{"compound": "Pd7ZnSb2", "space_group": "I4/mmm, #139", "method": "r²SCAN", "atomic volume [Å³/atom]": 17}
{"compound": "Nd2Cu4PdO8", "space_group": "P4/mmm, #123", "method": "r²SCAN", "atomic volume [Å³/atom]": 14}
{"compound": "ε1-Cu3Ge", "system": "(001)-plane biaxial strain: +2%", "method": "PET-MAD-S 1.6 (machine-learned potential)", "atomic volume [Å³/atom]": 13}
{"compound": "CaTiVCo2Sb3", "space_group": "P3m1, #156", "method": "r²SCAN", "atomic volume [Å³/atom]": 20}